Computed values

formula, space group, case, method, remark, result
BaSr3O4, "Pm-3m, No. 221", -1% (001) biaxial strain, optB88-vdW, -, lowest optical phonon at the zone centre (negative if imaginary) 73.92 cm⁻¹
K3Ge(OH)S3·H2O, "P-1, No. 2", "sulfur vacancy, 2i site at (0.23, 0.27, 0.91), in equilibrium with the host's decomposition products", r2SCAN with HSE06 band edges, further charges may be stable, formation energy with Fermi level in mid gap 1.68 eV
Pb2Sn2SeTe3(010) surface, "C2/m, No. 12", thickness t = 6.7 Å, r2SCAN+rVV10, -, work function 4.3 eV
Zr3W2, "I4/mmm, No. 139", -1.6% strain applied along the [001] axis, r2SCAN+SOC, -, volume 20 Å³ per atom
MoMn4, "I4/m, No. 87", -, PBEsol, -, net magnetic moment 0.8 μB per atom
TiVCrMn, P4mm, -, r2SCAN, -, field gradient Vzz (Ti) -0.95 ×10²¹ V/m²; field gradient's asymmetry (Ti) 0.00; quadrupole coupling size (Ti) 5.65 MHz; highest NQR line (Ti) 1.21 MHz; field gradient Vzz (V) -0.11 ×10²¹ V/m²; field gradient's asymmetry (V) 0.00
Y3AuAl2, P4/mmm, -, r2SCAN, -, formation energy -0.6 eV per atom
YZnSn, "P63/mmc, No. 194", +0.5% (0001) biaxial strain, MACE-MPA-0 (machine-learned potential), -, "energy relative to the unstrained cell 0.299 meV/atom; mean in-plane stress, positive in tension 0.414 GPa"
K5FeO4, "Pbca, No. 61", -, r2SCAN+U shifted to the HSE06 gap, -, refractive index at long wavelengths 1.70; electronic permittivity 2.90; refractive index at 589 nm 1.75; birefringence at long wavelengths 0.014; birefringence at 589 nm 0.016; Abbe number 20
Bi-I, -, +0.8% (11-20) biaxial strain, HSE06, -, "density of states within about 0.2 eV of the Fermi level 0.047 states/eV per atom; energy relative to the unstrained cell 0.892 meV/atom; mean in-plane stress, positive in tension 0.479 GPa"
MoCrCo2, "P4/mmm, No. 123", -, r2SCAN, -, interband ε2 (0.5 eV) 52; interband ε2 (0.75 eV) 35; interband ε2 (1 eV) 39; interband ε2 (1.25 eV) 43; interband ε2 (1.5 eV) 48; interband ε2 (2 eV) 37
BaRhAsO6, "P312, No. 149", using the BaRhSbO6 cell parameters, SevenNet-0+D3(BJ) (machine-learned potential), -, lowest optical phonon at the zone centre (negative if imaginary) 81.57 cm⁻¹
InP, -, complex formed by phosphorus on the indium site and a cadmium substitutional on indium, HSE06, -, binding energy (positive if they attract) (Cd_In(-1) + P_In(+2) → Cd_In–P_In(+1)) 0.63 eV; binding energy (positive if they attract) (Cd_In(-1) + P_In(+1) → Cd_In–P_In(0)) 0.40 eV; binding energy (positive if they attract) (Cd_In(-1) + P_In(0) → Cd_In–P_In(-1)) 0.17 eV
LaNi2Sn2, I4/mmm, -, r2SCAN, -, mean Bader charge (La) 1.55 e; mean Bader charge (Ni) -0.49 e; mean Bader charge (Sn) -0.28 e
InFeGaF6, C2, -, PBEsol, -, net magnetic moment 0.4 μB per atom
LaRu2GaC, "Cmcm, No. 63", -, r2SCAN, -, shear modulus 54.7 GPa; Young's modulus 146 GPa; Poisson ratio 0.34; density 8.39 g/cm³; hydrostatic bulk modulus 149 GPa; universal anisotropy index 0.45
CaP2N4, Cc, holes, r2SCAN+SOC, -, Seebeck coefficient at 900 K (doping 1e+18 per cm³) 745 μV/K; Seebeck coefficient at 900 K (doping 1e+19 per cm³) 546 μV/K; Seebeck coefficient at 900 K (doping 1e+20 per cm³) 348 μV/K; Seebeck coefficient at 900 K (doping 1e+21 per cm³) 151 μV/K
C26H28CoF2N4O10, P-1, -, r2SCAN+rVV10, -, volume 9 Å³ per atom
Mg2ZnO3, "C2/m, No. 12", -, BEEF-vdW, -, formation energy -2.3 eV per atom
Ba2CaAg, "P4mm, No. 99", -, r2SCAN, -, mean Bader basin volume (Ba) 47.9 Å³; mean Bader basin volume (Ca) 30.6 Å³; mean Bader basin volume (Ag) 46.4 Å³
C16H14N4O5, P-1, -, r2SCAN+rVV10, -, mean Bader charge (C) 0.40 e; mean Bader charge (H) 0.13 e; mean Bader charge (O) -0.91 e; mean Bader charge (N) -0.90 e
Cs2O8IBr, I-4m2, -, LDA, -, formation energy -0.9 eV per atom
MoIrGe, "F-43m, No. 216", using the TiIrGe cell parameters, HSE06, -, calculated band gap 0.0 eV
Mn3Co4Sb, "I4/mmm, No. 139", -, r2SCAN, -, bulk modulus 192 GPa
arsenene monolayer contacted by TaC(100), -, -, r2SCAN+rVV10, -, unrelaxed work of separation 0.968 J/m²; spacing 2.763 Å; work function of the contact 3.667 eV
Rb2MnTeO6, P-31c, -, r2SCAN+SOC, -, magnetic anisotropy constant 0.012 MJ/m³; magnetic anisotropy energy 0.012 meV per magnetic atom
Zr2Ni3Si4, "Cmce, No. 64", -, r2SCAN, -, mean Bader charge (Zr) 1.50 e; mean Bader charge (Ni) -0.70 e; mean Bader charge (Si) -0.23 e
SrPd2Si2, "Fddd, No. 70", -, r2SCAN, -, interband ε2 (0.5 eV) 87; interband ε2 (0.75 eV) 48; interband ε2 (1 eV) 29; interband ε2 (1.25 eV) 21; interband ε2 (1.5 eV) 15; interband ε2 (2 eV) 7.6
Ba2Sr2In3, "R-3m, No. 166", -, r2SCAN, -, plasma frequency 1.63 eV; rms Fermi velocity 2.94 ×10⁵ m/s; resistivity times mean free path 60.1 ×10⁻¹⁶ Ω m²; lowest plasma frequency 1.54 eV; highest plasma frequency 1.67 eV; resistivity times mean free path along best axis 55.9 ×10⁻¹⁶ Ω m²
Cs3RbLi2P2, "Pm, No. 6", "uniaxial strain ∥ [100]: +3%, transverse dimensions constant", PBEsol, -, lowest optical phonon at the zone centre (negative if imaginary) 35.65 cm⁻¹
AgAs, "P-3m1, No. 164", -, rMS-RPBEl, -, volume 22 Å³ per atom
Na4Pa3NbN8, "R-3m, No. 166", -, r2SCAN, -, energy above hull 41 meV/atom; cohesive energy 5.55 eV/atom; density 7.03 g/cm³; formation energy with spin-orbit coupling -1.304 eV/atom